BaZnSi$_3$O$_8$ (P$\bar{1}$), p-type carriers | HSE06 + SOC (remark: The holes are so heavy that they may hop rather than move in bands, which the calculation assumes) | thermoelectric power at 900 K and a carrier density of 1e+18 cm⁻³: 832 uV/K | thermoelectric power at 900 K and a carrier density of 1e+19 cm⁻³: 634 uV/K | thermoelectric power at 900 K and a carrier density of 1e+20 cm⁻³: 435 uV/K | thermoelectric power at 900 K and a carrier density of 1e+21 cm⁻³: 236 uV/K
NbOCl$_3$ (P$\bar{4}$2$_1$m), p-type carriers | r2SCAN + SOC (remark: The holes are so heavy that they may hop rather than move in bands, which the calculation assumes) | thermoelectric power at 900 K and a carrier density of 1e+18 cm⁻³: 888 uV/K | thermoelectric power at 900 K and a carrier density of 1e+19 cm⁻³: 690 uV/K | thermoelectric power at 900 K and a carrier density of 1e+20 cm⁻³: 492 uV/K | thermoelectric power at 900 K and a carrier density of 1e+21 cm⁻³: 294 uV/K
SrAg$_2$Se$_2$ (P$\bar{3}$m1), p-type carriers | r2SCAN + SOC (remark: The undoped crystal's own electrons and holes change the coefficient by 10 μV/K or more up to 10¹⁸ per cm³ at 900 K, and the second set's often at heavier doping and lower temperature too. Those values hang on the gap, and on giving electrons and holes the same relaxation time. r2SCAN usually makes a gap too narrow. HSE06 gives these bands a gap of 1.39 eV) | thermoelectric power at 900 K and a carrier density of 1e+18 cm⁻³: 639 uV/K | thermoelectric power at 900 K and a carrier density of 1e+19 cm⁻³: 516 uV/K | thermoelectric power at 900 K and a carrier density of 1e+20 cm⁻³: 326 uV/K | thermoelectric power at 900 K and a carrier density of 1e+21 cm⁻³: 161 uV/K
Sr$_2$CaP$_4$ (Fdd2), p-type carriers | HSE06 + SOC | thermoelectric power at 900 K and a carrier density of 1e+18 cm⁻³: 756 uV/K | thermoelectric power at 900 K and a carrier density of 1e+19 cm⁻³: 562 uV/K | thermoelectric power at 900 K and a carrier density of 1e+20 cm⁻³: 364 uV/K | thermoelectric power at 900 K and a carrier density of 1e+21 cm⁻³: 166 uV/K
BeGeAsP (I2$_1$2$_1$2$_1$), p-type carriers | r2SCAN + SOC (remark: The undoped crystal's own electrons and holes change the coefficient by 10 μV/K or more up to 10¹⁸ per cm³ at 900 K, and the second set's often at heavier doping and lower temperature too. Those values hang on the gap, and on giving electrons and holes the same relaxation time. r2SCAN usually makes a gap too narrow. HSE06 gives these bands a gap of 1.32 eV) | thermoelectric power at 900 K and a carrier density of 1e+18 cm⁻³: 581 uV/K | thermoelectric power at 900 K and a carrier density of 1e+19 cm⁻³: 439 uV/K | thermoelectric power at 900 K and a carrier density of 1e+20 cm⁻³: 252 uV/K | thermoelectric power at 900 K and a carrier density of 1e+21 cm⁻³: 103 uV/K
HfGa$_2$ (I4$_1$/amd), p-type carriers | HSE06 + SOC | thermoelectric power at 900 K and a carrier density of 1e+18 cm⁻³: 12 uV/K | thermoelectric power at 900 K and a carrier density of 1e+19 cm⁻³: 12 uV/K | thermoelectric power at 900 K and a carrier density of 1e+20 cm⁻³: 11 uV/K | thermoelectric power at 900 K and a carrier density of 1e+21 cm⁻³: 9 uV/K
CaSn2O5 (Cmcm), holes | r2SCAN + SOC | thermoelectric power at 900 K and a carrier density of 1e+18 cm⁻³: 835 uV/K | thermoelectric power at 900 K and a carrier density of 1e+19 cm⁻³: 636 uV/K | thermoelectric power at 900 K and a carrier density of 1e+20 cm⁻³: 438 uV/K | thermoelectric power at 900 K and a carrier density of 1e+21 cm⁻³: 240 uV/K
Ca5Mo2N7 (P-1), electrons | HSE06 + SOC | thermoelectric power at 900 K and a carrier density of 1e+18 cm⁻³: -756 uV/K | thermoelectric power at 900 K and a carrier density of 1e+19 cm⁻³: -558 uV/K | thermoelectric power at 900 K and a carrier density of 1e+20 cm⁻³: -360 uV/K | thermoelectric power at 900 K and a carrier density of 1e+21 cm⁻³: -164 uV/K
CaLa2O4 (Pnma), holes | r2SCAN + SOC | thermoelectric power at 900 K and a carrier density of 1e+18 cm⁻³: 762 uV/K | thermoelectric power at 900 K and a carrier density of 1e+19 cm⁻³: 564 uV/K | thermoelectric power at 900 K and a carrier density of 1e+20 cm⁻³: 366 uV/K | thermoelectric power at 900 K and a carrier density of 1e+21 cm⁻³: 175 uV/K
Nb3B2 (P4/mbm), holes | r2SCAN + SOC (remark: The undoped crystal's own electrons and holes change the coefficient by 10 μV/K or more up to 10²¹ per cm³ at 300 K, up to 10²¹ at 600 K and up to 10²¹ at 900 K, and the second set's often at heavier doping and lower temperature too. Those values hang on the overlap, and on giving electrons and holes the same relaxation time. r2SCAN can close a real gap) | thermoelectric power at 900 K and a carrier density of 1e+18 cm⁻³: 11 uV/K | thermoelectric power at 900 K and a carrier density of 1e+19 cm⁻³: 11 uV/K | thermoelectric power at 900 K and a carrier density of 1e+20 cm⁻³: 11 uV/K | thermoelectric power at 900 K and a carrier density of 1e+21 cm⁻³: 10 uV/K
K$_2$PdF$_4$ (C2/m), n-type conduction | HSE06 + SOC (remark: The electrons are so heavy that they may hop rather than move in bands, which the calculation assumes) | thermoelectric power at 900 K and a carrier density of 1e+18 cm⁻³: -829 uV/K | thermoelectric power at 900 K and a carrier density of 1e+19 cm⁻³: -631 uV/K | thermoelectric power at 900 K and a carrier density of 1e+20 cm⁻³: -432 uV/K | thermoelectric power at 900 K and a carrier density of 1e+21 cm⁻³: -230 uV/K
NaBS$_2$ (R$\bar{3}$c), n-type conduction | r2SCAN + SOC | thermoelectric power at 900 K and a carrier density of 1e+18 cm⁻³: -784 uV/K | thermoelectric power at 900 K and a carrier density of 1e+19 cm⁻³: -585 uV/K | thermoelectric power at 900 K and a carrier density of 1e+20 cm⁻³: -386 uV/K | thermoelectric power at 900 K and a carrier density of 1e+21 cm⁻³: -184 uV/K
C$_{16}$H$_{12}$Ag$_2$N$_8$ (P$\bar{1}$), p-type carriers | HSE06 + SOC | thermoelectric power at 900 K and a carrier density of 1e+18 cm⁻³: 714 uV/K | thermoelectric power at 900 K and a carrier density of 1e+19 cm⁻³: 516 uV/K | thermoelectric power at 900 K and a carrier density of 1e+20 cm⁻³: 318 uV/K | thermoelectric power at 900 K and a carrier density of 1e+21 cm⁻³: 120 uV/K
wolframite-type ScTaO$_4$, n-type conduction | HSE06 + SOC | thermoelectric power at 900 K and a carrier density of 1e+18 cm⁻³: -853 uV/K | thermoelectric power at 900 K and a carrier density of 1e+19 cm⁻³: -655 uV/K | thermoelectric power at 900 K and a carrier density of 1e+20 cm⁻³: -457 uV/K | thermoelectric power at 900 K and a carrier density of 1e+21 cm⁻³: -259 uV/K
Cu$_4$Mo$_5$O$_{17}$ (P$\bar{1}$), p-type carriers | HSE06 + SOC (remark: The holes are so heavy that they may hop rather than move in bands, which the calculation assumes) | thermoelectric power at 900 K and a carrier density of 1e+18 cm⁻³: 770 uV/K | thermoelectric power at 900 K and a carrier density of 1e+19 cm⁻³: 578 uV/K | thermoelectric power at 900 K and a carrier density of 1e+20 cm⁻³: 379 uV/K | thermoelectric power at 900 K and a carrier density of 1e+21 cm⁻³: 182 uV/K
MgSnN$_2$ (I$\bar{4}$2d), p-type carriers | r2SCAN + SOC | thermoelectric power at 900 K and a carrier density of 1e+18 cm⁻³: 824 uV/K | thermoelectric power at 900 K and a carrier density of 1e+19 cm⁻³: 627 uV/K | thermoelectric power at 900 K and a carrier density of 1e+20 cm⁻³: 429 uV/K | thermoelectric power at 900 K and a carrier density of 1e+21 cm⁻³: 235 uV/K
BaAg$_2$MgV$_2$O$_8$ (P$\bar{3}$), n-type conduction | HSE06 + SOC | thermoelectric power at 900 K and a carrier density of 1e+18 cm⁻³: -827 uV/K | thermoelectric power at 900 K and a carrier density of 1e+19 cm⁻³: -629 uV/K | thermoelectric power at 900 K and a carrier density of 1e+20 cm⁻³: -431 uV/K | thermoelectric power at 900 K and a carrier density of 1e+21 cm⁻³: -243 uV/K
α-BeH$_2$, n-type conduction | HSE06 + SOC | thermoelectric power at 900 K and a carrier density of 1e+18 cm⁻³: -625 uV/K | thermoelectric power at 900 K and a carrier density of 1e+19 cm⁻³: -428 uV/K | thermoelectric power at 900 K and a carrier density of 1e+20 cm⁻³: -241 uV/K | thermoelectric power at 900 K and a carrier density of 1e+21 cm⁻³: -119 uV/K
CuC$_2$N$_3$ (Cmcm), n-type conduction | HSE06 + SOC | thermoelectric power at 900 K and a carrier density of 1e+18 cm⁻³: -608 uV/K | thermoelectric power at 900 K and a carrier density of 1e+19 cm⁻³: -411 uV/K | thermoelectric power at 900 K and a carrier density of 1e+20 cm⁻³: -221 uV/K | thermoelectric power at 900 K and a carrier density of 1e+21 cm⁻³: -80 uV/K
Rh$_2$MoO$_6$ (P4$_2$/mnm), n-type conduction | r2SCAN + SOC (remark: The undoped crystal's own electrons and holes change the coefficient by 10 μV/K or more up to 10²¹ per cm³ at 300 K, up to 10²¹ at 600 K and up to 10²¹ at 900 K, and the second set's often at heavier doping and lower temperature too. Those values, of which some even have their sign reversed, hang on the overlap, and on giving electrons and holes the same relaxation time. r2SCAN can close a real gap. HSE06 gives these bands a gap of 0.63 eV) | thermoelectric power at 900 K and a carrier density of 1e+18 cm⁻³: -31 uV/K | thermoelectric power at 900 K and a carrier density of 1e+19 cm⁻³: -31 uV/K | thermoelectric power at 900 K and a carrier density of 1e+20 cm⁻³: -33 uV/K | thermoelectric power at 900 K and a carrier density of 1e+21 cm⁻³: -48 uV/K
CaGaO(BO$_3$) (Ccc2), n-type conduction | HSE06 + SOC | thermoelectric power at 900 K and a carrier density of 1e+18 cm⁻³: -551 uV/K | thermoelectric power at 900 K and a carrier density of 1e+19 cm⁻³: -354 uV/K | thermoelectric power at 900 K and a carrier density of 1e+20 cm⁻³: -169 uV/K
Hg(NO$_3$)(OH) (P2$_1$/c), n-type conduction | r2SCAN + SOC | thermoelectric power at 900 K and a carrier density of 1e+18 cm⁻³: -590 uV/K | thermoelectric power at 900 K and a carrier density of 1e+19 cm⁻³: -392 uV/K | thermoelectric power at 900 K and a carrier density of 1e+20 cm⁻³: -204 uV/K | thermoelectric power at 900 K and a carrier density of 1e+21 cm⁻³: -61 uV/K
AlSbO4 (Cmmm), electrons | HSE06 + SOC | thermoelectric power at 900 K and a carrier density of 1e+18 cm⁻³: -491 uV/K | thermoelectric power at 900 K and a carrier density of 1e+19 cm⁻³: -296 uV/K | thermoelectric power at 900 K and a carrier density of 1e+20 cm⁻³: -124 uV/K
Sr$_5$Ge$_3$ (I4/mcm), p-type carriers | HSE06 + SOC | thermoelectric power at 900 K and a carrier density of 1e+18 cm⁻³: -17 uV/K | thermoelectric power at 900 K and a carrier density of 1e+19 cm⁻³: -15 uV/K | thermoelectric power at 900 K and a carrier density of 1e+20 cm⁻³: -1 uV/K | thermoelectric power at 900 K and a carrier density of 1e+21 cm⁻³: 56 uV/K